At the r²SCAN level, rhombohedral LaNiPtZn in R3m shows an electronic density of states N(EF) with SO coupling of 0.50 per eV per atom and an E_coh (SOC) of 4.43 eV/atom.
According to r²SCAN, tetragonal Sc2Ru5B2Sb in P4/mbm has an electronic density of states N(EF) with SO coupling of 0.54 per eV per atom.
At the r2SCAN+rVV10 level, monoclinic Tl5I5Cl in C2/m shows an electronic density of states N(EF) with SO coupling of 0.36 per eV per atom.
According to r²SCAN, cubic Co7Pt in Fm-3m has an electronic density of states N(EF) with SO coupling of 0.81 per eV per atom and an E_coh (SOC) of 4.70 eV/atom.
At the r2SCAN+rVV10 level, hexagonal Zr2BiSb in P63/mmc shows an electronic density of states N(EF) with SO coupling of 0.36 per eV per atom.
According to r²SCAN, Yb5Fe4Al17Si6 in P4/mmm has an electronic density of states N(EF) with SO coupling of 0.53 per eV per atom.
According to r²SCAN, orthorhombic Zr6IrZn5 in Cmmm has an electronic density of states N(EF) with SO coupling of 0.44 per eV per atom and an E_coh (SOC) of 4.35 eV/atom.
At the r²SCAN level, tetragonal VPd9Au2 in P4/mmm shows an electronic density of states N(EF) with SO coupling of 1.03 per eV per atom.
According to r²SCAN, cubic Nb6MnSn in Pm-3 has an electronic density of states N(EF) with SO coupling of 0.92 per eV per atom.
At the r²SCAN level, monoclinic CoIrS4 in P21/c shows an electronic density of states N(EF) with SO coupling of 0.11 per eV per atom and an E_coh (SOC) of 4.26 eV/atom.
According to r²SCAN, monoclinic Sc2Hf2N3 in C2/m has an electronic density of states N(EF) with SO coupling of 0.28 per eV per atom and an E_coh (SOC) of 6.71 eV/atom.
At the r2SCAN+rVV10 level, orthorhombic La3HfSe6 in Pnnm shows an electronic density of states N(EF) with SO coupling of 0.22 per eV per atom.